Computed values

r2SCAN+rVV10 predicts that TlZnF3 (Pm-3m, #221) has a unit-cell volume (5 atoms) of 68.85 Å³ and a volume per atom of 13.77 Å³.